Computed values

[r²SCAN+rVV10 with HSE06 band edges] orthorhombic Ag3Sn (001)/trigonal BaSb2O6 (11-20) Schottky contact (remark: this method failed a lab check: a barrier's change between two metals on one substrate): electron barrier = 1.77 eV, hole barrier = 3.09 eV
[PET-OMat-S (machine-learned potential)] Au2CaIn2Sr (P-3m1, trigonal): bulk modulus = 43 GPa
[HSE] MgPbSSe (C2/m, monoclinic): calculated smallest direct gap = 1.623 eV
[HSE] Cd3MgSeTe3 (P3m1, trigonal), uniaxial strain ∥ [11-20]: -0.75% (remark: without LO-TO splitting): highest zone-center phonon = 265 cm⁻¹
[r²SCAN with HSE06 band edges] chalcopyrite ZnSnP2 (I-42d), P on Sn's site: zero phonon line (hole capture at charge 0) = 1.26 eV, relaxation energy (hole capture at charge 0) = 0.22 eV, mean phonon energy (hole capture at charge 0) = 32 meV, lower bound on the Huang Rhys factor (hole capture at charge 0) = 7.0, classical barrier to nonradiative capture (hole capture at charge 0) = 1.21 eV, emission peak if radiative (hole capture at charge 0) = 1.04 eV
[r²SCAN+rVV10] amorphous 40.9In2O3-48.5SnO2-10.6Ga2O3 (mol%) (remark: a learned potential made the glass): Cahill-Pohl minimum thermal conductivity at 300 K = 0.94 W/(m K), Cahill-Pohl minimum thermal conductivity at high temperature = 1.1 W/(m K), longitudinal speed of sound = 5.14 km/s, transverse speed of sound = 2.65 km/s
[r²SCAN+rVV10] cubic CuI (110)/SiO2 (110) [I-42d] stack: work of separation = 0.64 J/m², shortest distance across = 1.89 Å, interface dipole = -1.78 eV
[r²SCAN+U+rVV10] V(CO3)2 (P-1): layer thickness between outermost nuclei = 2.29 Å, layer spacing in the crystal = 4.81 Å, shortest contact between layers = 3.02 Å